DFT results

1. B$_{2}$MgO$_{4}$Sc$_{3}$ [R3m, no. 160]: GGA-PBE cell volume V (hexagonal axes) 355.5 Å³, number of atoms in the cell 30
2. Zr3Ir2AgAl3 [P-62m]: r2SCAN meta-GGA volume of the conventional unit cell 159.5 Å³, number of atoms in the cell 9
3. GeIrZr [P$\bar{6}$m2, no. 187]: HSE06 hybrid DFT unit cell volume 49.61 Å³, number of atoms in the cell 3
4. Ga$_{2}$OY$_{6}$ [Fm$\bar{3}$m, no. 225]: SevenNet-l3i5 (machine-learned potential) cell volume V 843.6 Å³, number of atoms in the cell 36
5. CW [Fm$\bar{3}$m, no. 225]: MACE-MPA-0 (machine-learned potential) unit cell volume (Z = 4) 81.70 Å³
6. CaMgPb [Pnma, no. 62]: r2SCAN meta-GGA volume of the unit cell 331.7 Å³, number of atoms in the cell 12
7. AlCoIrTa [R3m, no. 160]: r2SCAN meta-GGA unit cell volume (hexagonal axes, Z = 3) 171.8 Å³
8. rock salt LaN: AM05 volume of the unit cell (Z = 4) 144.7 Å³
9. C$_{9}$Mo$_{2}$Nb$_{9}$ [P$\bar{1}$, no. 2]: r2SCAN meta-GGA unit-cell volume 242.2 Å³, number of atoms in the cell 20
10. F$_{6}$FeNaSr [P2$_{1}$2$_{1}$2$_{1}$, no. 19]: r²SCAN+U unit cell volume (36 atoms) 518.0 Å³, volume per atom 14.39 Å³
11. La3Pt2Zn2Ge4 [Immm]: r2SCAN meta-GGA unit cell volume (Z = 2) 471.7 Å³
12. CdF$_{2}$ [P4$_{2}$/mnm, no. 136]: GGA-PBEsol unit-cell volume 91.06 Å³, number of atoms in the cell 6
13. SrCaZrTiN4 [P4mm]: HSEsol unit cell volume 118.2 Å³, number of atoms in the cell 8
14. Al$_{2}$InSb$_{3}$ [Cc, no. 9]: GGA-PBEsol volume of the conventional unit cell (24 atoms) 739.4 Å³
15. K$_{3}$O$_{8}$P$_{2}$Sm [P2$_{1}$/m, no. 11]: r2SCAN meta-GGA cell volume V 395.6 Å³, number of formula units Z 2
16. CaFe$_{3}$O$_{12}$Si$_{4}$ [C2, no. 5]: r²SCAN+U unit cell volume (40 atoms) 447.6 Å³
17. HLiNb$_{2}$O$_{6}$ [R3, no. 146]: r2SCAN meta-GGA unit cell volume (hexagonal axes) 291.1 Å³, number of formula units Z 3
18. Au$_{2}$GeIn [Pmmn, no. 59]: r2SCAN meta-GGA unit-cell volume (Z = 2) 165.9 Å³, volume per atom 20.74 Å³
19. MoS$_{2}$Se$_{6}$Sn$_{3}$ [P3m1, no. 156]: r²SCAN+rVV10 unit cell volume (12 atoms) 289.6 Å³
20. Li$_{7}$S$_{12}$V$_{5}$ [P$\bar{1}$, no. 2]: r2SCAN meta-GGA unit cell volume 382.8 Å³, number of formula units Z 1, volume per atom 15.95 Å³
21. orthorhombic SiSr$_{2}$ [Pnma, no. 62]: PBE+D3(BJ) cell volume V 386.8 Å³, number of atoms in the cell 12
22. CuS [F$\bar{4}$3m, no. 216]: DFT-LDA conventional cell volume 132.2 Å³, number of formula units Z 4
23. TlGeI3 [R-3]: PET-OMat-S (machine-learned potential) unit cell volume (hexagonal axes) 1332 Å³, number of formula units Z 6
24. zinc blende FLi: r2SCAN meta-GGA unit cell volume (Z = 4) 78.96 Å³
25. BrKO$_{3}$ [R3m, no. 160]: DFT-LDA cell volume (hexagonal axes, Z = 3) 227.5 Å³, volume per atom 15.16 Å³
26. Si4C3Ge [Pmm2]: MS-B86bl unit cell volume 99.17 Å³, number of atoms in the cell 8
27. Heusler VNi2Sn [Fm-3m]: GGA-PBEsol (remark: not the ground state) unit cell volume (16 atoms) 212.1 Å³
28. Ba$_{2}$CaSr [Cmmm, no. 65]: AM05 unit cell volume 401.0 Å³, number of formula units Z 2
29. BiCa [P6$_{3}$/mmc, no. 194]: GGA-PBEsol volume of the conventional unit cell 134.9 Å³, number of atoms in the cell 4, volume per atom 33.72 Å³
30. O$_{3}$SiZn ilmenite: GGA-PBEsol unit-cell volume (hexagonal axes, 30 atoms) 271.0 Å³, volume per atom 9.033 Å³
31. Au$_{2}$RuS$_{8}$ [P$\bar{1}$, no. 2]: optB86b-vdW cell volume V 203.9 Å³, number of atoms in the cell 11, volume per atom 18.54 Å³
32. SSeV [P2$_{1}$/m, no. 11]: r2SCAN meta-GGA conventional cell volume (Z = 2) 118.3 Å³